First-principles data

compound & symmetry & method & remark & result \\
\hline
amorphous zinc silicon tungsten oxide (Zn$_{0.66}$Si$_{0.25}$W$_{0.09}$O$_{1.43}$) & - & r2SCAN+rVV10 & a learned potential made the glass & mass density ρ$_{m}$ 4.681 g/cm^3; modulus of elasticity 71.436 GPa; mean number of nearest neighbours around a cation 4.263; average bond distance 1.887 Å; formation energy per atom -2.097 eV per atom \\
Cs3NbCl8 & P63mc & r2SCAN+rVV10 & - & mass per unit volume 3.32 g/cm^3; decomposition energy (negative if stable) 46 meV/atom; cohesive energy per atom 3.61 eV per atom \\
amorphous Fe74B16W10 & - & r²SCAN & a learned potential made the glass & mass density ρ$_{m}$ 9.047 g/cm^3; mean coordination number (MCN) 12.36; average bond distance 2.534 Å; formation energy per atom 0.125 eV per atom \\
tetragonal copper manganese arsenide & P4/nmm, tetragonal & r²SCAN & - & mass per unit volume 7.09 g/cm^3; decomposition energy (negative if stable) 54 meV/atom; cohesive energy per atom 3.57 eV per atom; DOS at E$_{F}$ 0.13 per eV per atom \\
Sc$_{2}$TiO$_{5}$ & Cmcm, orthorhombic & r²SCAN & - & mass per unit volume 3.62 g/cm^3; cohesive energy per atom 7.02 eV per atom \\
Ag$_{12}$Al$_{5}$Zn & P-62m, hexagonal & r²SCAN & - & mass per unit volume 8.419 g/cm^3; mean nearest-neighbor separation 2.744 Å; average distance from the Zn site to its 11 nearest neighbors 2.782 Å \\
a-Al-Hf-O (cation ratio Al:Hf = 95:5) & - & r2SCAN+rVV10 & a learned potential made the glass & mass density ρ$_{m}$ 3.628 g/cm^3; modulus of elasticity 170.985 GPa; mean number of nearest neighbours around a cation 4.717; average bond distance 1.831 Å; formation energy per atom -3.255 eV per atom \\
Pr3Pt3Sb4 & I-43d & r²SCAN & - & mass per unit volume 9.96 g/cm^3 \\